DFT results

We ran HSE06+D3 on SrBi2Se4 [R-3m] and found that its volume of the unit cell (hexagonal axes, Z = 3) is 585.9 Å³ and its volume per atom is 27.90 Å³. When Ni2Ca2NaO6 [C2/c] is calculated with r²SCAN+U, the volume of the unit cell is 485.3 Å³, the number of atoms in the cell is 44 and the volume per atom is 11.03 Å³. When ZrHf2STe4Se [Cm] is calculated with r²SCAN+D3(BJ), the volume of the unit cell is 522.1 Å³, the number of atoms in the cell is 18 and the volume per atom is 29.01 Å³. When AlMo3C2 MAX phase is calculated with PBEsol, the volume of the unit cell (12 atoms) is 146.3 Å³. We ran r2SCAN on InPd [C2/m] and found that its volume of the unit cell (20 atoms) is 373.5 Å³. We ran PET-OMat-S (machine-learned potential) on Li3GaI4 [I4/mmm] and found that its volume of the unit cell is 483.7 Å³ and its number of atoms in the cell is 16. We ran vdW-DF3-opt2 on Cu4AuCa [F-43m] and found that its volume of the unit cell is 353.2 Å³ and its number of formula units Z is 4. We ran r2SCAN on SnZnSr2O5 [Cmc2_1] and found that its volume of the unit cell (36 atoms) is 493.9 Å³ and its volume per atom is 13.72 Å³. We ran MEAM (force field) on Cu3Pt4 [I4/mmm] and found that its volume of the unit cell is 192.4 Å³ and its number of atoms in the cell is 14. We ran r2SCAN on VGaInO4 [Imma] and found that its volume of the unit cell is 322.6 Å³ and its number of atoms in the cell is 28. We ran SevenNet-0 (machine-learned potential) on GaNiV6 [Pm-3] and found that its volume of the unit cell is 106.8 Å³ and its number of atoms in the cell is 8. When TlBiF4 [P4/mmm] is calculated with LDA, the volume of the unit cell is 100.4 Å³ and the number of formula units Z is 1.